crystal & space group & functional & result \\
\hline
CaYAgSe3 & Cmcm & r²SCAN & volume of the conventional unit cell 590.2 Å³; number of atoms in the cell 24 \\
Bi1 Ca1 Cl1 O2 & P21/m, monoclinic & r²SCAN & volume of the conventional unit cell (10 atoms) 198.0 Å³ \\
Nb5 Sn2 V1 & P-4m2, tetragonal & GGA-PBEsol & volume of the conventional unit cell 141.2 Å³; number of formula units Z 1; volume per atom 17.64 Å³ \\
Ba1 Ca1 Cu2 Si2 & P-3m1, trigonal & r²SCAN & volume of the conventional unit cell (6 atoms) 134.8 Å³ \\
Al2 Ni1 Ru1 & P4mm, tetragonal & MACE-MPA-0 (machine-learned potential) & volume of the conventional unit cell 154.6 Å³; number of formula units Z 3 \\
Mg3CdO4 & Pmmm & r²SCAN & volume of the conventional unit cell 83.21 Å³; number of atoms in the cell 8; volume per atom 10.40 Å³ \\
Cr1 Mo2 N6 Ta3 & P3m1, trigonal & GGA-PBEsol & volume of the conventional unit cell 119.1 Å³; number of atoms in the cell 12 \\
As1 Co1 La1 & I41md, tetragonal & HSE & volume of the conventional unit cell (Z = 4) 240.9 Å³; volume per atom 20.08 Å³ \\
Fr1 Nb1 O3 & P-1, triclinic & r²SCAN & volume of the conventional unit cell 397.2 Å³; number of formula units Z 4 \\
Ag1 Ir2 Ru1 & P3m1, trigonal & MACE-MPA-0 (machine-learned potential) & volume of the conventional unit cell 59.91 Å³; number of formula units Z 1; volume per atom 14.98 Å³ \\
HgTe & F-43m & r²SCAN & volume of the conventional unit cell (Z = 4) 284.1 Å³ \\
α-Hf & - & PET-MAD-S 1.6 (machine-learned potential) & volume of the conventional unit cell 45.03 Å³; number of atoms in the cell 2 \\
Cd4As2Br3 & Pa-3 & B3LYP & volume of the conventional unit cell (72 atoms) 2259 Å³ \\
Ag1 Hg1 Th1 & P63/mmc, hexagonal & r²SCAN & volume of the conventional unit cell (6 atoms) 143.0 Å³ \\
Ba4 Ni1 & Fdd2, orthorhombic & r²SCAN & volume of the conventional unit cell 2073 Å³; number of atoms in the cell 40 \\
B2 Co2 O3 Se3 & P1, triclinic & r2SCAN+rVV10 & volume of the conventional unit cell (Z = 8) 1191 Å³ \\
Mo1 Se10 Ta4 & P-3m1, trigonal & rev-vdW-DF2 & volume of the conventional unit cell 320.4 Å³; number of atoms in the cell 15 \\
ZnCdF4 & Cmmm & GGA-PBEsol & volume of the conventional unit cell 161.4 Å³; number of formula units Z 2 \\
Ge1 Ti2 Zr1 & Cmcm, orthorhombic & r2SCAN+rVV10 & volume of the conventional unit cell 286.4 Å³; number of formula units Z 4; volume per atom 17.90 Å³ \\
Bi2TeO6 & Aea2 & r²SCAN & volume of the conventional unit cell (Z = 4) 485.0 Å³ \\
F6 Fr2 Hg1 Rb1 & Fm-3m, cubic & r²SCAN & volume of the conventional unit cell (Z = 4) 896.0 Å³ \\
Au2 V1 & Cmcm, orthorhombic & SCAN & volume of the conventional unit cell (Z = 4) 195.1 Å³ \\
Mo3 Se12 W1 & P-1, triclinic & r²SCAN & volume of the conventional unit cell 365.5 Å³; number of formula units Z 1 \\
orthorhombic LuFeO3 & - & PET-OMat-S (machine-learned potential) & volume of the conventional unit cell (Z = 4) 223.8 Å³; volume per atom 11.19 Å³ \\